crystal & space group & method & Kurtz–Perry effective second-harmonic generation coefficient d$_{KP}$ [pm/V] & max. d$_{SHG}$ (all polarizations parallel) [pm/V] & Miller's rule coefficient Δ [pm/V] \\
\hline
WOF4 & I4 & DFT (r2SCAN) & 3.23 & 6.45 & 0.690 \\
BaSbAsO$_{6}$ & P312, #149 & DFT (r2SCAN) & 0.81 & 1.18 & 0.068 \\